Computed values

* a-Fe₆₄Si₂₀B₁₆: DFT (r2SCAN) (remark: a learned potential made the glass) harmonic heat capacity (500 K) 0.543 J/(g K), harmonic heat capacity (600 K) 0.554 J/(g K)
* Ca₆Au₃Zn (space group P2₁/m, monoclinic): DFT (r2SCAN) mean Bader basin volume (Ca) 17.6 Å³, mean Bader basin volume (Au) 48.5 Å³, mean Bader basin volume (Zn) 40.1 Å³
* TiSnO₃ (space group P2₁/m, monoclinic): r2SCAN+rVV10 highest phonon frequency 851 cm-1, highest longitudinal phonon frequency at gamma 851 cm-1, mean phonon frequency 337 cm-1, Debye temperature of the mean phonon frequency 646 K, widest phonon gap 0 cm-1, zero point energy 62.6 meV/atom
* Na₂CeMnSe₄ (space group P2/m, monoclinic): DFT (r2SCAN) field gradient Vzz (Mn) -0.77 ×10²¹ V/m², field gradient's asymmetry (Mn) 0.69, quadrupole coupling size (Mn) 6.17 MHz, highest NQR line (Mn) 1.72 MHz
* MgPd₁₅In₄ (space group P4/mmm, tetragonal): DFT (r2SCAN) electrons per atom (filled shells, Pd 4d) 9.4, band centre from the Fermi level (filled shells, Pd 4d) -2.49 eV, electrons per atom (filled shells, In 5s) 1.1, band centre from the Fermi level (filled shells, In 5s) -5.98 eV, electrons per atom (filled shells, In 5p) 1.9, band centre from the Fermi level (filled shells, In 5p) -3.61 eV
* TiRhIrGa (space group F-43m): DFT (r2SCAN) site moments (Ti) 0.14 μB, site moments (Rh) 0.49 μB, site moments (Ir) 0.24 μB
* Na₃B₆O₁₀Cl (space group P2₁2₁2₁, orthorhombic): DFT (r2SCAN) hydrostatic bulk modulus 38.0 GPa
* LaScAu₄In₂ (space group R3̄m, rhombohedral): DFT (r2SCAN) states at the Fermi level 0.49 per eV per atom
* Ti2Cu4Zn (space group Immm): DFT (r2SCAN) resistivity times mean free path along worst axis 29.5 ×10⁻¹⁶ Ω m²
* Ca2Ni4Ga3Ge (space group P-4m2): DFT (r2SCAN) nearest neighbours (Ni–Ga) 2.38 Å, nearest neighbours (Ni–Ge) 2.40 Å, nearest neighbours (Ca–Ni) 3.15 Å
* Zn₂TeSe (space group I4̄2d, tetragonal), Se_Te, at the chemical potential limit most favorable to the defect: r2SCAN+rVV10 with HSE06 band edges formation energy with Fermi level at valence band top (charge 0) 0.03 eV
* Pd₃CuAu (space group C2/c, monoclinic): DFT (r2SCAN) plasma frequency 4.84 eV, rms Fermi velocity 4.33 ×10⁵ m/s, resistivity times mean free path 11.2 ×10⁻¹⁶ Ω m², lowest plasma frequency 3.85 eV, highest plasma frequency 5.42 eV, resistivity times mean free path along best axis 7.76 ×10⁻¹⁶ Ω m²